Formula	Symmetry	Theory	Remark	Result
Ti$_4$Pt$_4$GeSi$_3$	#121	r²SCAN	-	conventional cell volume 408.1 Å³; number of formula units Z 2; volume per atom 17.00 Å³
PbCu2CdSeS3	Cm	r²SCAN	-	conventional cell volume (16 atoms) 365.8 Å³
MgAg$_5$	#216	GGA-PBEsol	-	conventional cell volume 439.1 Å³; number of formula units Z 4
TaFeRuGe	#216	r²SCAN	-	conventional cell volume 224.3 Å³; number of atoms in the cell 16
Rh2PtAl4	C2/m	GGA-PBEsol	-	conventional cell volume 205.8 Å³; number of formula units Z 2
K$_2$CuCl$_2$F$_2$	#64	r²SCAN	-	conventional cell volume 562.2 Å³; number of formula units Z 4; volume per atom 20.08 Å³
AgGeAs	P42/mmc	GGA-PBEsol	-	conventional cell volume (Z = 2) 131.5 Å³
Sc$_5$Al$_3$N$_8$	#187	r²SCAN	-	conventional cell volume (16 atoms) 195.1 Å³
BaGaH$_5$	#216	r²SCAN	-	conventional cell volume (28 atoms) 342.7 Å³; volume per atom 12.24 Å³
ZrFeRhGa	F-43m	r²SCAN	-	conventional cell volume (16 atoms) 242.1 Å³
Tl$_2$CuCl$_2$Br$_2$	#139	r²SCAN	-	conventional cell volume (14 atoms) 383.8 Å³
RuC$_2$	#71	r²SCAN	-	conventional cell volume 55.59 Å³; number of formula units Z 2
Sr$_3$FeCu$_2$O$_6$	#12	HSE12s	doubtful	conventional cell volume (24 atoms) 320.0 Å³
TiV$_2$O$_4$	#12	r2SCAN+U	-	conventional cell volume (14 atoms) 148.4 Å³
RuTiSn	#194	PET-OMat-S (machine-learned potential)	-	conventional cell volume (Z = 2) 101.6 Å³
Hf5Te4	I4/m	vdW-DF2	-	conventional cell volume (Z = 2) 477.1 Å³